Simulation summary

Mn₁₂P₇ (P6̄) / r2SCAN / largest spin moment within a sphere: 3.22 μB